r2SCAN+rVV10 gives tetragonal NbAs(001) on body-centered cubic Li(100) a shortest distance across of 2.50 Å.
r2SCAN+rVV10 gives P3121 GeO2(10-10) on P-3m1 TiS2(0001) a shortest distance across of 1.66 Å.
r2SCAN+rVV10 predicts that tetragonal Si3Ge(110) [diamond structure (100)] on orthorhombic InPO4(011) has a shortest distance across of 1.69 Å and an interface dipole of -0.95 eV.
r2SCAN+rVV10 gives α-Ti3SiC2(0001) on tetragonal CuAlS2(101) a shortest distance across of 2.37 Å and an interface dipole of 0.422 eV.
r2SCAN+rVV10 gives face-centered cubic Pt(100) on 6H SiC(10-10) a shortest distance across of 2.05 Å and an interface dipole of 0.450 eV.
r2SCAN+rVV10 gives cubic ZrC(100) on orthorhombic InGaN2(010) [wurtzite (10-10)] a shortest distance across of 1.50 Å and an interface dipole of -0.37 eV.
r2SCAN+rVV10 predicts that trigonal Ag2F(01-11) on cubic CdSe(110), lattice match 2 has a shortest distance across of 2.25 Å and an interface dipole of -0.138 eV.
r2SCAN+rVV10 predicts that α-W(100) on hexagonal GaN(10-10) has a shortest distance across of 2.02 Å and an interface dipole of -0.26 eV.